Calculated properties

r²SCAN+U predicts that CsNiFeF$_{6}$ (space group #74) has a unit-cell volume (Z = 4) of 558.4 Å³.

PET-OMat-S (machine-learned potential) predicts that WTiNbVO$_{8}$ (space group #6) has a unit-cell volume (12 atoms) of 139.3 Å³.

SCAN+rVV10 gives BaPbTaNbO6 (space group F-43m) a unit-cell volume of 537.3 Å³, a number of formula units Z of 4 and a volume per atom of 13.43 Å³.

TM gives AgCu2VSe4 (space group P-42m) a unit-cell volume (Z = 1) of 182.1 Å³.